{"compound": "Ag3As2K3", "space_group": "No. 166", "system": "Ag_K, 6c position, (x, y, z) = (0, 0, 0.41), growth chemical potentials minimizing the defect's E_form", "method": "r²SCAN+rVV10 with HSE06 band edges", "formation energy with the Fermi level at midgap [eV]": 0.95}
{"compound": "B6Ca2O11", "space_group": "No. 14", "system": "C_O, 4e position (0.11, 0.64, 0.03), grown under conditions most conducive to this defect", "method": "r²SCAN with HSE06 band edges", "remark": "further charges may be stable", "formation energy with the Fermi level at midgap [eV]": 3.90}
{"compound": "CuTiPSe5", "space_group": "No. 2", "system": "substitutional Pr impurity at the Cu site, 2i site, fractional coordinates 0.04, 0.35, 0.37, growth regime where this defect forms most readily", "method": "r²SCAN+rVV10 with HSE06 band edges", "remark": "further charges may be stable", "formation energy with the Fermi level at midgap [eV]": 1.43}
{"compound": "ZrGeTe4", "space_group": "Cmc21", "system": "Te vacancy, site 4a at 0 0.48 0.47, in the growth that favours it most", "method": "r²SCAN+rVV10 with HSE06 band edges", "remark": "further charges may be stable", "formation energy with the Fermi level at midgap [eV]": 0.48}
{"compound": "ordered Cd0.5Zn0.5Se", "space_group": "No. 156", "system": "Zn_Cd, at the defect's most favorable μ limit", "method": "r²SCAN+rVV10 with HSE06 band edges", "formation energy with the Fermi level at midgap [eV]": -0.10}
{"compound": "stibnite (S3Sb2)", "system": "P_S, 4c position, (x, y, z) = (0.38, 0.25, 0.56), growth chemical potentials minimizing the defect's E_form", "method": "r²SCAN+rVV10 with HSE06 band edges", "formation energy with the Fermi level at midgap [eV]": 0.71}
{"compound": "ordered GaSb0.75As0.25", "space_group": "No. 215", "system": "C_Sb, at the defect's most favorable μ limit", "method": "r²SCAN+rVV10 with HSE06 band edges", "formation energy with the Fermi level at midgap [eV]": 1.90}
{"compound": "P2Se6Sn2", "space_group": "No. 14", "system": "Br_Se, 4e position (0.1, 0.19, 0.94), grown under conditions most conducive to this defect", "method": "r²SCAN+rVV10 with HSE06 band edges", "formation energy with the Fermi level at midgap [eV]": 1.04}
{"compound": "CdKSb", "space_group": "No. 129", "system": "H_i, at the defect's most favorable μ limit", "method": "r²SCAN+rVV10 with HSE06 band edges", "formation energy with the Fermi level at midgap [eV]": 1.59}
{"compound": "La2O2Se", "space_group": "No. 164", "system": "V_Se, at the defect's most favorable μ limit", "method": "r²SCAN with HSE06 band edges", "formation energy with the Fermi level at midgap [eV]": -0.87}
{"compound": "rock-salt CaS", "space_group": "Fm-3m", "system": "Cl on S's site, in the growth that favours it most", "method": "r²SCAN with HSE06 band edges", "formation energy with the Fermi level at midgap [eV]": -1.42}
{"compound": "β-AgBiSe2", "system": "Bi_Se, at the defect's most favorable μ limit", "method": "r²SCAN with HSE06 band edges", "formation energy with the Fermi level at midgap [eV]": 1.56}
{"compound": "Zn2SeS", "space_group": "R3m", "system": "interstitial S, in the growth that favours it most", "method": "r²SCAN with HSE06 band edges", "formation energy with the Fermi level at midgap [eV]": 2.35}
{"compound": "O15Pd5Sr6", "space_group": "No. 5", "system": "S_O, Wyckoff position 2b (0, 0.32, 0.5), chemical potentials fixed by the host's decomposition products", "method": "r²SCAN with HSE06 band edges", "remark": "further charges may be stable", "formation energy with the Fermi level at midgap [eV]": 8.54}
{"compound": "BiO6VZn2", "space_group": "No. 2", "system": "Vac_Bi, at the defect's most favorable μ limit", "method": "r²SCAN with HSE06 band edges", "formation energy with the Fermi level at midgap [eV]": 3.31}
{"compound": "zinc-blende GeSi", "space_group": "F-43m", "system": "interstitial N, in the growth that favours it most", "method": "r²SCAN with HSE06 band edges", "formation energy with the Fermi level at midgap [eV]": 3.71}